1. cubic Eu₃InO [Pm3̄m]: SevenNet-0 (machine-learned potential) lowest Γ-point phonon frequency excluding acoustic modes (imaginary reported as negative) 14.89 cm⁻¹
2. tetragonal CuHfPdSi₂ [I4̄m2]: PET-OMat-S (machine-learned potential) lowest Γ-point phonon frequency excluding acoustic modes (imaginary reported as negative) 104.6 cm⁻¹
3. trigonal NTi₆ [P3̄1m]: PET-MAD-S 1.6 (machine-learned potential) lowest Γ-point phonon frequency excluding acoustic modes (imaginary reported as negative) 152.1 cm⁻¹
4. orthorhombic F (fluorine) [Cmce]: HSE06+D3 lowest Γ-point phonon frequency excluding acoustic modes (imaginary reported as negative) 34.43 cm⁻¹
5. orthorhombic ordered Ga₀.₂Al₀.₈N [Imm2], -0.5% [100] uniaxial strain: DFT-r2SCAN lowest Γ-point phonon frequency excluding acoustic modes (imaginary reported as negative) 160.8 cm⁻¹, lattice thermal conductivity (κxx + κyy + κzz)/3 at 300 K 116.7 W/(m·K), average lattice thermal conductivity of the isotopically pure crystal at 300 K 120.8 W/(m·K)
6. SrIr2B2N [I4/mmm], at 5 GPa: DFT-HSE06 lowest Γ-point phonon frequency excluding acoustic modes (imaginary reported as negative) 124.9 cm⁻¹
7. trigonal F₂LiMn₃S₄ [P3̄m1]: rVV10 lowest Γ-point phonon frequency excluding acoustic modes (imaginary reported as negative) 29.91 cm⁻¹
8. Y2Au2Ga [Cmmm]: MACE-MPA-0 (machine-learned potential) lowest Γ-point phonon frequency excluding acoustic modes (imaginary reported as negative) 55.95 cm⁻¹
9. TaTi4C5 [I4/m]: PET-OMAD-S (machine-learned potential) lowest Γ-point phonon frequency excluding acoustic modes (imaginary reported as negative) 199.4 cm⁻¹
10. vacancy-ordered double perovskite Rb2SnCl6 [Fm-3m]: DFT-r2SCAN lowest Γ-point phonon frequency excluding acoustic modes (imaginary reported as negative) 29.28 cm⁻¹, mean clamped-ion dielectric constant 2.738, n_avg (long-wavelength limit, mean over directions) 1.655, birefringence Δn (ne − no) 0.000 [experiment: refractive index 1.658 (at 589 nm)]
11. tetragonal IrNb₂Pt₅ [I4/mmm], uniaxially strained by -3% along [100], zero transverse strain: DFT-HSE06 lowest Γ-point phonon frequency excluding acoustic modes (imaginary reported as negative) 63.57 cm⁻¹
12. monoclinic C₅H₈Cl₈V₂O₅ [P2₁/c]: rVV10 lowest Γ-point phonon frequency excluding acoustic modes (imaginary reported as negative) 24.46 cm⁻¹